formula & space group & theory & surface energy [J/m²] \\
\hline
BiTh$_{2}$N$_{2}$(103) surface & I4/mmm, #139 & r2SCAN+rVV10 & 1.1 \\